La2Au2Ga [P4/mbm] by r²SCAN => N(EF) with SOC 0.60 per eV per atom
AuCu3-type UGe3 by r²SCAN => N(EF) with SOC 0.69 per eV per atom
CsOsP [P4/nmm, no. 129] by r²SCAN+rVV10 => N(EF) with SOC 0.43 per eV per atom
mohite (dicopper tin trisulfide) by r²SCAN => N(EF) with SOC 0.005 per eV per atom